Within DFT-r2SCAN, AlMg2Sc (space group Cmcm, #63) is found to have an electronic density of states at the Fermi level N(EF) of 0.57 per eV per atom.

Within MACE-MPA-0 (machine-learned potential), CsLa2NaTe4 (space group P2/m, #10) (on the lattice of NaLa2TlTe4) is found to have a minimum optical phonon frequency ω_min at the Γ point (imaginary modes negative) of 32.73 1/cm.

IrTiO4 (space group Cmmm, #65) was studied in DFT-r2SCAN, where its ΔHf equals -2.07 eV per atom.

Within r²SCAN with HSE06 band edges, In on Cd's site in Cu2CdSiSeS3 (space group Cm) is found to have a number of unpaired electrons in the +1 charge state of 0.00, a number of unpaired electrons in the 0 charge state of 1 and a number of unpaired electrons in the -1 charge state of 0.00.